Calculated properties

Compound & Space group & Case & Method & Remark & Result \\
\hline
Cs2PbAt2Cl2 & I4/mmm, tetragonal & - & HSE06 & - & calculated smallest valence-to-conduction band separation at the same k-point 2.97 eV; calculated electronic band gap Eg with SOC included 1.85 eV; calculated minimum vertical band gap in the presence of SOC 1.85 eV \\
Bi3InSe6 (bismuth indium selenide) & R3m, rhombohedral & electron carriers & HSE06+SOC & - & Seebeck coefficient (1e+18 cm⁻³ doping, 300 K) -289 μV/K; Seebeck coefficient (1e+19 cm⁻³ doping, 300 K) -124 μV/K; Seebeck coefficient (1e+20 cm⁻³ doping, 300 K) -23 μV/K \\
intermetallic Ni5Cu & P-6m2, hexagonal & - & PBEsol & - & density of electronic states g(E) within roughly 0.2 eV on either side of the Fermi level 1.695 states/eV per atom; spin polarization near the Fermi level -77.92 %; maximum atom-resolved spin moment 0.634 μB; E_MAE (easy axis > 0) -0.032 meV/atom; magnetocrystalline anisotropy constant K (K > 0 for an easy axis) -0.486 MJ/m³; orbital contribution to the magnetic moment of the most magnetic element 0.044 μB \\
InAl3Te4 (indium aluminum telluride) & P63mc, hexagonal & p-type conduction & HSE06+SOC & - & Seebeck coefficient (1e+18 cm⁻³ doping, 300 K) 424 μV/K; Seebeck coefficient (1e+19 cm⁻³ doping, 300 K) 227 μV/K \\
Pt3Te2 & C2/c & - & r2SCAN & - & imaginary part of the interband dielectric function at 0.5 eV 70; imaginary part of the interband dielectric function at 0.75 eV 53; imaginary part of the interband dielectric function at 1 eV 40; imaginary part of the interband dielectric function at 1.25 eV 36; imaginary part of the interband dielectric function at 1.5 eV 31; imaginary part of the interband dielectric function at 2 eV 22 \\
Ca4S3Se & P4/mmm, tetragonal & - & HSE06 & - & calculated band gap 3.26 eV \\
InAl3BN5 & Cm, monoclinic & - & evGW0@r2SCAN & - & calculated smallest direct gap 3.760 eV \\
Lu2WO6 (lutetium tungsten oxide) & P212121, orthorhombic & tungsten self-interstitial (W_i) & HSE06 & further charges may be stable; From another starting structure this defect rearranged the whole cell, so a lower form exists, its energies are upper limits, and its levels may be wrong & (1+/0) donor level above the valence band 4.08 eV; donor ionization energy (1+/0) 0.88 eV \\
intermetallic ScMgHfZr3 & P21/m, monoclinic & - & r2SCAN & - & magnetic moment per atom 0.00 μ_B/atom \\
intermetallic YGa3 & R-3m, rhombohedral & - & r2SCAN & - & ⟨V_Bader⟩(Y) 15.9 Å3; ⟨V_Bader⟩(Ga) 20.2 Å3 \\
wurtzite AlN & P63mc & C on N's site next to C on N's site & r2SCAN & - & association energy (C_N[1+] + C_N[1+] -> (C_N-C_N)[2+], > 0 is attractive) 1.62 eV; association energy (C_N[0] + C_N[0] -> (C_N-C_N)[0], > 0 is attractive) 0.51 eV; association energy (C_N[1-] + C_N[0] -> (C_N-C_N)[1-], > 0 is attractive) 0.51 eV; association energy (C_N[1-] + C_N[1-] -> (C_N-C_N)[2-], > 0 is attractive) -0.57 eV \\
intermetallic Ag2Zn2Ga & P4/mbm, tetragonal & - & r2SCAN & - & imaginary part of the interband dielectric function at 0.5 eV 99; imaginary part of the interband dielectric function at 0.75 eV 75; imaginary part of the interband dielectric function at 1 eV 85; imaginary part of the interband dielectric function at 1.25 eV 61; imaginary part of the interband dielectric function at 1.5 eV 42; imaginary part of the interband dielectric function at 2 eV 17 \\
Hf6Ga3Ge6SiTe2 & I-4m2 & - & r2SCAN+rVV10 & - & shear modulus μ 70 GPa; modulus of elasticity 173 GPa \\
non-crystalline SiN0.493 (ρ = 2.723 g/cm³) & - & - & r2SCAN+rVV10 & a learned potential made the glass; this method failed its lab check; its conductivities tend to be low & Allen-Feldman thermal conductivity at 600 K 1.04 W/(m·K) \\
Sc3SiC & Pm-3m & - & MS-B86bl & - & heat of formation -0.69 eV atom⁻¹ \\
Ba3LaScS6 (barium lanthanum scandium sulfide) & R-3c, rhombohedral & p-type conduction & HSE06+SOC & - & Seebeck coefficient (1e+18 cm⁻³ doping, 900 K) 796 μV/K; Seebeck coefficient (1e+19 cm⁻³ doping, 900 K) 598 μV/K; Seebeck coefficient (1e+20 cm⁻³ doping, 900 K) 400 μV/K; Seebeck coefficient (1e+21 cm⁻³ doping, 900 K) 207 μV/K \\
Na2CuScF7 & Pnma & at 300 K & r2SCAN & - & frequency at which the normalised accumulated lattice thermal conductivity for 100 nm crystallites reaches 50% 57 1/cm; frequency at which the normalised accumulated lattice thermal conductivity for 100 nm crystallites reaches 90% 298 1/cm \\
Sc2Ag3Sb3 (scandium silver antimonide) & R3c, rhombohedral & - & r2SCAN & - & magnetic moment per atom 0.00 μ_B/atom \\
Gd4NCl5 & C2/m & - & r2SCAN & - & E above hull 32 meV/atom; cohesive energy 4.87 eV atom⁻¹; theoretical density 5.81 g/cc \\
Fm-3m ThGe(100) on P4/nmm BiOI(001) & - & - & r2SCAN+rVV10 & this method failed a lab check: work of separation & work per unit area to separate the interface into two free surfaces 0.40 J m-2 \\
hexagonal InGaO3 & P63/mmc & (10-10) surface & r2SCAN+rVV10 & - & surface electron affinity (semilocal DFT) 4.38 eV; surface semilocal IP 6.61 eV \\
Mn3ZnCN & P-3m1, trigonal & - & r2SCAN & - & principal component of the electric field gradient at the zinc site -4.82 ×10²¹ V/m²; η of the EFG at Zn 0.00; magnitude of CQ(Zn) 14.2 MHz; highest nuclear quadrupole resonance frequency of zinc 4.26 MHz; principal component of the electric field gradient at the carbon site 0.48 ×10²¹ V/m²; η of the EFG at C 0.70 \\
intermetallic BaPt3Al2 & P6/mmm, hexagonal & - & r2SCAN & - & imaginary part of the interband dielectric function at 0.5 eV 46; imaginary part of the interband dielectric function at 0.75 eV 60; imaginary part of the interband dielectric function at 1 eV 33; imaginary part of the interband dielectric function at 1.25 eV 28; imaginary part of the interband dielectric function at 1.5 eV 18; imaginary part of the interband dielectric function at 2 eV 10 \\
zinc-blende GaP & F-43m & Ga vacancy & r2SCAN & v_Ga can rearrange into a lower defect & acceptor ionization energy (0/1-) 0.36 eV; (1-/2-) double acceptor level above the valence band 0.61 eV; (2-/3-) triple acceptor level above the valence band 0.89 eV \\
intermetallic WMo & Fd-3m, cubic & - & r2SCAN & - & N(EF) with SOC 0.48 per eV per atom \\
In3Ga2As4Sb & R3m, rhombohedral & under 4.5 GPa pressure & PET-OMAD-S (machine-learned potential) & without LO-TO splitting & ω_max(Γ) 272 1/cm \\
intermetallic Li2AuBi & F-43m, cubic & - & r2SCAN & - & ⟨V_Bader⟩(Li) 4.0 Å3; ⟨V_Bader⟩(Au) 32.8 Å3; ⟨V_Bader⟩(Bi) 35.8 Å3 \\
silver aluminum disulfide (AgAlS2) & P3m1, trigonal & - & r2SCAN & - & maximum thin-film energy harvesting figure of merit 13.9 GPa \\
intermetallic Fe6Ni5Rh & Cmmm, orthorhombic & - & r2SCAN & - & ρλ along the worst axis 9.37 ×10⁻¹⁶ Ω m²; current spin polarisation P 37 % \\
copper aluminum telluride (CuAlTe2) & Pm, monoclinic & - & HSE06+SOC & - & undoped Seebeck coefficient at 900 K -100 μV/K \\
CaMnCr4Se8 (calcium manganese chromium selenide) & F-43m, cubic & +1% axial strain in the [111] direction & PBEsol & - & lowest q = 0 optical phonon frequency ν_opt (minus sign if imaginary) 73.30 1/cm \\
double perovskite tricalcium tungstate & - & niobium-on-tungsten substitution (Nb_W) & DD-RSH-CAM & further charges may be stable & (1+/1-) transition level above the valence band 2.20 eV; (1+/1-) transition level below the conduction band 3.98 eV \\